Calculated properties

Task: estimate the DFT (r2SCAN) result for CuScSnS3 in #62.
Answer: copper 3d occupation number per atom 9.7, band center ε_3d − E_VBM of occupied Cu states -2.41 eV, scandium 3d occupation number per atom 1.7, tin 5s occupation number per atom 1.9, band center ε_5s − E_VBM of occupied Sn states -5.88 eV and tin 5p occupation number per atom 1.5

Task: estimate the DFT-PBEsol result for Mo2Cr3Fe in R-3m (+3% uniaxial strain along [11-20], other dimensions held).
Answer: lowest zone-center optical phonon frequency (negative if imaginary) 111.5 cm^-1

Q: What does r2SCAN+rVV10 with HSE06 band edges give for a tellurium vacancy (V_Te) in TlLuTe2 in #166 (remark: further charges may be stable)?
A: The ZPL position for electron capture by a center of charge +1 is 0.69 eV, the lattice reorganization energy λ (e⁻ capture, initial q = +1) is 0.32 eV, the mean phonon energy ħω for electron capture at q = +1 is 7 meV, the lower bound on the Huang–Rhys factor S for electron capture in charge state +1 is 48.1, the classical NMP barrier (e⁻ capture, initial charge state +1) is 0.11 eV and the emission peak energy for radiative electron capture in charge state +1 is 0.38 eV.

Q: What does HSE06+SOC give for electron transport in luzonite-type InGa3P4?
A: The maximum PF/τ at 300 K with a Seebeck coefficient of at least 100 μV/K in magnitude is 18 ×10¹⁰ W/(m K² s) and the maximum PF/τ at 600 K with a Seebeck coefficient of at least 100 μV/K in magnitude is 68 ×10¹⁰ W/(m K² s).

Task: estimate the HSE06+SOC result for holes in Pb2O(OH)I in C2/m.
Answer: Seebeck coefficient at 300 K and a carrier concentration of 1e+18 cm⁻³ 635 μV/K, Seebeck coefficient at 300 K and a carrier concentration of 1e+19 cm⁻³ 436 μV/K, Seebeck coefficient at 300 K and a carrier concentration of 1e+20 cm⁻³ 240 μV/K and Seebeck coefficient at 300 K and a carrier concentration of 1e+21 cm⁻³ 71 μV/K

Q: What does DFT (r2SCAN) give for Mg3Ag4Zn2In2 in #164?
A: The cell volume per atom is 18.7 Å³/atom.

Task: estimate the r2SCAN+rVV10 result for K4Ce3InS8 in R-3m.
Answer: saturation magnetisation μ_0M_s 0.078 T and spin polarization at the Fermi level 85 %

Q: What does r2SCAN+rVV10 shifted to the HSE06 gap give for FrH2I in #59?
A: The n (E ∥ a, λ = 589 nm) is 1.74, the b-axis refractive index at 589 nm is 1.79 and the refractive index at 589 nm for light polarized along c is 1.76.

Q: What does HSE06+SOC give for copper(I) hexafluoroantimonate (CuSbF6) in #225?
A: The undoped conductivity σ divided by scattering time τ at 300 K is 0.0021 ×10¹⁸ per Ω m s, the undoped conductivity σ divided by scattering time τ at 600 K is 0.29 ×10¹⁸ per Ω m s and the undoped conductivity σ divided by scattering time τ at 900 K is 1.7 ×10¹⁸ per Ω m s.

Task: estimate the DFT-PBEsol result for TiVTaC3 in #44.
Answer: DOS near E_F (about ±0.2 eV) 0.383 states/eV per atom, modulus of rigidity (Hill average) 218.4 GPa, Young's modulus E in the Hill approximation 530.1 GPa, direction-averaged Drude plasma frequency 5.347 eV, ρ_0λ averaged over transport directions 9.600 10⁻¹⁶ Ω m² and isotropic Poisson ratio (VRH) 0.214

Q: What does r2SCAN+rVV10 give for fluorite-type barium chloride?
A: The E above hull is 15 meV/atom, the cohesion energy is 4.63 eV/atom and the D_calc is 3.57 g/cm3.
As measured, BaCl2 (Pnma) has a cohesive energy of 1282 kJ/mol (298 K, enthalpy of atomisation at 298.15 K) and a density of 3.82 g/cm³.

Task: estimate the hybrid DFT (HSE06) result for a chromium-on-lead substitution (Cr_Pb) in Rb2PbO3 in #62.
Answer: charge-state transition level (+1/0) referenced to the VBM 2.56 eV and charge-state transition level (+1/0) under the CBM 0.18 eV

Q: What does hybrid DFT (HSE06) give for Bi3SbTe6 in #11?
A: The theoretical energy band gap of an isolated layer is 0.77 eV.

Task: estimate the DFT (r2SCAN) result for Ba5B4TeO14 in #128.
Answer: electron effective mass in the ab plane 1.3 m₀ and effective electron mass in the c direction 0.70 m₀

Task: estimate the LAK result for α-beryllium hydride.
Answer: bulk elastic modulus 26 GPa

Task: estimate the r2SCAN shifted to the HSE06 gap result for Mg2ZnSb2 in #156.
Answer: theoretical absorption onset relative to the band gap 1.14 eV, direct optical absorption onset E_onset at 10 μm⁻¹ 1.73 eV, direct absorption coefficient at 589 nm 22 per μm and ideal solar cell efficiency for a 0.5 μm thick absorber with direct absorption only 1.1 %

Task: estimate the r2SCAN+rVV10 result for TlUTiTe5 in Pmma.
Answer: Tl 6s partial density of states at the Fermi level per eV per Tl atom 0.003, Tl 6p partial density of states at the Fermi level per eV per Tl atom 0.034, U 6d partial density of states at the Fermi level per eV per U atom 0.10, U 5f partial density of states at the Fermi level per eV per U atom 0.88, Ti 3d partial density of states at the Fermi level per eV per Ti atom 0.32 and Te 5s partial density of states at the Fermi level per eV per Te atom 0.008

Q: What does SCAN give for Ga2Si2O7 in #12?
A: The theoretical E_g^dir is 4.451 eV.

Q: What does r2SCAN+rVV10 give for PdTeSe4 in #12?
A: The stiffness coefficient c11 is 42.1 GPa, the stiffness coefficient c12 is 6.9 GPa, the stiffness coefficient c13 is 9.0 GPa, the stiffness coefficient c22 is 99.8 GPa, the stiffness coefficient c23 is 21.9 GPa and the stiffness coefficient c33 is 38.8 GPa.

Task: estimate the DFT (r2SCAN) result for LaNi2RuB in #123.
Answer: La 5d partial density of states at the Fermi level per eV per La atom 0.063, La 4f partial density of states at the Fermi level per eV per La atom 0.019, Ni 3d partial density of states at the Fermi level per eV per Ni atom 0.27, Ru 4d partial density of states at the Fermi level per eV per Ru atom 0.26 and B 2p partial density of states at the Fermi level per eV per B atom 0.21

Task: estimate the r2SCAN+SOC result for electron transport in BaCaSi in #129 (remark: The undoped crystal's own electrons and holes change the coefficient by 10 μV/K or more up to 10¹⁸ per cm³ at 300 K, up to 10¹⁹ at 600 K and up to 10¹⁹ at 900 K, and the second set's often at heavier doping and lower temperature too. Those values hang on the gap, and on giving electrons and holes the same relaxation time. r2SCAN usually makes a gap too narrow. HSE06 gives these bands a gap of 0.44 eV).
Answer: maximum S²σ/τ at 300 K 2.5 ×10¹⁰ W/(m K² s), maximum S²σ/τ at 600 K 6.6 ×10¹⁰ W/(m K² s) and maximum S²σ/τ at 900 K 11 ×10¹⁰ W/(m K² s)

Q: What does r2SCAN+rVV10 give for Cu3Au(111) deposited on TiO2(001) (anatase structure) (remark: this method failed a lab check: a work of adhesion's change between two substrates)?
A: The work of separation (WoS) is 0.98 J m⁻², the work of adhesion (lesser of the work of separation and twice the metal surface energy) is 0.98 J m⁻² and the θ_c is 113 degrees.

Q: What does hybrid DFT (HSE06) give for Zn4H2SCl4 in #186?
A: The cell volume per atom is 24.1 Å³/atom.

Q: What does HSE06+D3(BJ) give for VMoS4 in #6 (on the lattice of ZrMoS4)?
A: The lowest zone-center optical phonon frequency (negative if imaginary) is 153.2 cm^-1.